{"compound": "PbPtLuLi", "space_group": "No. 216", "method": "r²SCAN", "E_hull [meV/atom]": 52, "atomization energy per atom [eV/atom]": 4.40, "density of states at the Fermi level [per eV per atom]": 0.005, "Sommerfeld parameter γ from the bare DOS at E_F [mJ/(mol K²)]": 0.044, "crystal density [g/cm3]": 12.83, "energy of formation including the spin-orbit interaction [eV/atom]": -0.784}
{"compound": "Fe3Co5Ca2Sr6O24", "space_group": "No. 1", "method": "r2SCAN+U", "E_hull [meV/atom]": 59, "density of states at the Fermi level [per eV per atom]": 0.11, "Sommerfeld parameter γ from the bare DOS at E_F [mJ/(mol K²)]": 10.4, "crystal density [g/cm3]": 5.36}
{"compound": "Ga2ZnCu", "space_group": "No. 11", "method": "r²SCAN", "E_hull [meV/atom]": 91, "atomization energy per atom [eV/atom]": 2.75, "density of states at the Fermi level [per eV per atom]": 0.24, "Sommerfeld parameter γ from the bare DOS at E_F [mJ/(mol K²)]": 2.32, "crystal density [g/cm3]": 7.28}
{"compound": "Mn2ScB6", "space_group": "No. 71", "method": "r²SCAN", "E_hull [meV/atom]": 66, "atomization energy per atom [eV/atom]": 5.81, "density of states at the Fermi level [per eV per atom]": 0.21, "Sommerfeld parameter γ from the bare DOS at E_F [mJ/(mol K²)]": 4.50, "crystal density [g/cm3]": 4.65}
{"compound": "CeMnSe3", "space_group": "P21/m", "method": "r²SCAN", "E_hull [meV/atom]": 58, "atomization energy per atom [eV/atom]": 4.43, "density of states at the Fermi level [per eV per atom]": 0.34, "Sommerfeld parameter γ from the bare DOS at E_F [mJ/(mol K²)]": 3.95, "crystal density [g/cm3]": 6.00}
{"compound": "Sc2FeNiGa4", "space_group": "Amm2", "method": "r²SCAN", "E_hull [meV/atom]": 82, "atomization energy per atom [eV/atom]": 4.11, "density of states at the Fermi level [per eV per atom]": 0.46, "Sommerfeld parameter γ from the bare DOS at E_F [mJ/(mol K²)]": 8.64, "crystal density [g/cm3]": 6.40}
{"compound": "Au5Co", "space_group": "No. 123", "method": "r²SCAN", "E_hull [meV/atom]": 65, "atomization energy per atom [eV/atom]": 3.57, "density of states at the Fermi level [per eV per atom]": 0.36, "Sommerfeld parameter γ from the bare DOS at E_F [mJ/(mol K²)]": 5.04, "crystal density [g/cm3]": 17.38, "energy of formation including the spin-orbit interaction [eV/atom]": 0.059}
{"compound": "Tl3NpV2S6", "space_group": "C2/m", "method": "r²SCAN", "E_hull [meV/atom]": 43, "atomization energy per atom [eV/atom]": 4.27, "density of states at the Fermi level [per eV per atom]": 0.35, "Sommerfeld parameter γ from the bare DOS at E_F [mJ/(mol K²)]": 10.0, "crystal density [g/cm3]": 6.93, "energy of formation including the spin-orbit interaction [eV/atom]": -1.089}
{"compound": "Ga4As3N", "space_group": "No. 215", "method": "r²SCAN", "E_hull [meV/atom]": 221, "atomization energy per atom [eV/atom]": 3.38, "density of states at the Fermi level [per eV per atom]": 0.05, "Sommerfeld parameter γ from the bare DOS at E_F [mJ/(mol K²)]": 0.88, "crystal density [g/cm3]": 5.54}
{"compound": "Zn4Ni2Ba3", "space_group": "No. 12", "method": "r²SCAN", "E_hull [meV/atom]": 106, "atomization energy per atom [eV/atom]": 2.47, "density of states at the Fermi level [per eV per atom]": 0.69, "Sommerfeld parameter γ from the bare DOS at E_F [mJ/(mol K²)]": 14.58, "crystal density [g/cm3]": 5.79}
{"compound": "PdRhSe3", "space_group": "R-3", "method": "r²SCAN", "E_hull [meV/atom]": 81, "atomization energy per atom [eV/atom]": 3.81, "density of states at the Fermi level [per eV per atom]": 0.61, "Sommerfeld parameter γ from the bare DOS at E_F [mJ/(mol K²)]": 7.20, "crystal density [g/cm3]": 7.49}
{"compound": "ZnPd8Ti2", "space_group": "No. 12", "method": "r²SCAN", "E_hull [meV/atom]": 90, "atomization energy per atom [eV/atom]": 4.49, "density of states at the Fermi level [per eV per atom]": 0.59, "Sommerfeld parameter γ from the bare DOS at E_F [mJ/(mol K²)]": 15.2, "crystal density [g/cm3]": 10.25}
{"compound": "Pm6BiO12", "space_group": "R-3", "method": "r²SCAN", "E_hull [meV/atom]": 20, "density of states at the Fermi level [per eV per atom]": 0.42, "Sommerfeld parameter γ from the bare DOS at E_F [mJ/(mol K²)]": 18.8, "crystal density [g/cm3]": 7.26, "total moment (4f moments not included) [μB per formula unit]": 1, "energy of formation including the spin-orbit interaction [eV/atom]": -3.094}
{"compound": "Gd2PbO2", "space_group": "No. 139", "method": "r²SCAN", "E_hull [meV/atom]": 0.0, "atomization energy per atom [eV/atom]": 6.02, "density of states at the Fermi level [per eV per atom]": 0.29, "Sommerfeld parameter γ from the bare DOS at E_F [mJ/(mol K²)]": 3.45, "crystal density [g/cm3]": 8.63, "energy of formation including the spin-orbit interaction [eV/atom]": -2.736}
{"compound": "ZnAu5Cu6", "space_group": "No. 71", "method": "r²SCAN", "E_hull [meV/atom]": 15, "atomization energy per atom [eV/atom]": 3.56, "density of states at the Fermi level [per eV per atom]": 0.27, "Sommerfeld parameter γ from the bare DOS at E_F [mJ/(mol K²)]": 7.7, "crystal density [g/cm3]": 13.9, "energy of formation including the spin-orbit interaction [eV/atom]": -0.080}
{"compound": "YZrBi", "space_group": "P4/nmm", "method": "r2SCAN+rVV10", "E_hull [meV/atom]": 39, "atomization energy per atom [eV/atom]": 5.01, "density of states at the Fermi level [per eV per atom]": 0.76, "Sommerfeld parameter γ from the bare DOS at E_F [mJ/(mol K²)]": 5.37, "crystal density [g/cm3]": 8.16, "energy of formation including the spin-orbit interaction [eV/atom]": -0.694}
{"compound": "Ta2TiIn2S6", "space_group": "No. 12", "method": "r²SCAN", "E_hull [meV/atom]": 111, "atomization energy per atom [eV/atom]": 4.98, "density of states at the Fermi level [per eV per atom]": 0.34, "Sommerfeld parameter γ from the bare DOS at E_F [mJ/(mol K²)]": 8.8, "crystal density [g/cm3]": 5.60, "energy of formation including the spin-orbit interaction [eV/atom]": -1.056}
{"compound": "Zn3Sr3Ba", "space_group": "No. 166", "method": "r²SCAN", "E_hull [meV/atom]": 66, "atomization energy per atom [eV/atom]": 1.80, "density of states at the Fermi level [per eV per atom]": 0.86, "Sommerfeld parameter γ from the bare DOS at E_F [mJ/(mol K²)]": 14.28, "crystal density [g/cm3]": 3.50}
{"compound": "FeCoBiO5", "space_group": "No. 55", "method": "r2SCAN+U", "E_hull [meV/atom]": 29, "density of states at the Fermi level [per eV per atom]": 0.17, "Sommerfeld parameter γ from the bare DOS at E_F [mJ/(mol K²)]": 3.12, "crystal density [g/cm3]": 7.52, "energy of formation including the spin-orbit interaction [eV/atom]": -1.273}
{"compound": "AgNi4La2Si3", "space_group": "No. 115", "method": "r²SCAN", "E_hull [meV/atom]": 84, "atomization energy per atom [eV/atom]": 4.92, "density of states at the Fermi level [per eV per atom]": 0.67, "Sommerfeld parameter γ from the bare DOS at E_F [mJ/(mol K²)]": 15.7, "crystal density [g/cm3]": 7.00}
{"compound": "Y5Al3", "space_group": "I4/mcm", "method": "r²SCAN", "E_hull [meV/atom]": 7, "atomization energy per atom [eV/atom]": 4.29, "density of states at the Fermi level [per eV per atom]": 0.69, "Sommerfeld parameter γ from the bare DOS at E_F [mJ/(mol K²)]": 13.04, "crystal density [g/cm3]": 4.00}
{"compound": "PdLa2Ge", "space_group": "No. 11", "method": "r²SCAN", "E_hull [meV/atom]": 47, "atomization energy per atom [eV/atom]": 4.85, "density of states at the Fermi level [per eV per atom]": 0.37, "Sommerfeld parameter γ from the bare DOS at E_F [mJ/(mol K²)]": 3.52, "crystal density [g/cm3]": 7.02}
{"compound": "Al6NiCo5", "space_group": "No. 65", "method": "r²SCAN", "E_hull [meV/atom]": 1, "atomization energy per atom [eV/atom]": 4.71, "density of states at the Fermi level [per eV per atom]": 0.23, "Sommerfeld parameter γ from the bare DOS at E_F [mJ/(mol K²)]": 6.6, "crystal density [g/cm3]": 6.20}
{"compound": "Au2NiLa6N", "space_group": "No. 14", "method": "r²SCAN", "E_hull [meV/atom]": 54, "atomization energy per atom [eV/atom]": 4.69, "density of states at the Fermi level [per eV per atom]": 0.79, "Sommerfeld parameter γ from the bare DOS at E_F [mJ/(mol K²)]": 18.6, "crystal density [g/cm3]": 7.81, "energy of formation including the spin-orbit interaction [eV/atom]": -0.720}